First-principles data

Crystal  Space group  Case  Method  Result
Rh₃SrSi₂  P6/mmm  -  r2SCAN  formation energy per atom -0.93 eV per atom
GaV₃Nb₂  P6₃/mmc  -  r2SCAN  electronic density of states at the Fermi level N(EF) 1.05 per eV per atom
Ga₄AlNP₄  R3m  (0001) biaxial strain, ε = -1.5%  PET-OMat-S (machine-learned potential)  mean atomic volume 18.3 Å^3/atom
Zn₅MgS₅Se  P3m1  P_Se, 1/4 substitution  r2SCAN  substitution energy E_sub 1.99 eV